We ran r²SCAN+U on AgNiCl4 (P2/m) and found that its total magnetic moment is 0.00 μB per formula unit.